When IrAgS2 in R-3m is calculated with PBEsol, the enthalpy of formation is -0.31 eV atom⁻¹. We ran r2SCAN+rVV10 on CuBa in R-3m and found that its enthalpy of formation is -0.02 eV atom⁻¹. We ran r2SCAN on TaCaBO5 in C2/c and found that its enthalpy of formation is -3.04 eV atom⁻¹. We ran r2SCAN on In2PdBa2 in C2/m and found that its enthalpy of formation is -0.60 eV atom⁻¹. We ran r2SCAN on Cr2Na2AsSe6 in C2/m and found that its enthalpy of formation is -0.82 eV atom⁻¹. We ran PET-MAD-S 1.6 (machine-learned potential) on HgCu2GeSe3Te in Aem2 and found that its enthalpy of formation is -0.25 eV atom⁻¹. When CuRh4Ti3 in P4/mmm is calculated with r2SCAN, the enthalpy of formation is -0.72 eV atom⁻¹. We ran r2SCAN+rVV10 on Zr2UK2Te6 in C2/m and found that its enthalpy of formation is -1.16 eV atom⁻¹. We ran r2SCAN+rVV10 on Rb3Sn2Br4Cl3 in Imm2 and found that its enthalpy of formation is -1.54 eV atom⁻¹. When AuPd2Zr2 in Cmcm is calculated with r2SCAN, the enthalpy of formation is -0.71 eV atom⁻¹. We ran r2SCAN on La3NOS2 in C2/m and found that its enthalpy of formation is -2.70 eV atom⁻¹. When In3Te2 in R-3m is calculated with PET-MAD-S 1.6 (machine-learned potential), the enthalpy of formation is -0.35 eV atom⁻¹. We ran r2SCAN on ScRaF5 in Cmcm and found that its enthalpy of formation is -4.19 eV atom⁻¹. When In2Au2Ba in I4/mmm is calculated with WC (remark: doubtful: it includes the strain energy of another functional's geometry), the enthalpy of formation is -0.58 eV atom⁻¹. When Ga5NiCa in P4/mmm is calculated with r2SCAN, the enthalpy of formation is -0.35 eV atom⁻¹. When AgCu2MgO10Se2 in P1 is calculated with r2SCAN, the enthalpy of formation is -0.88 eV atom⁻¹.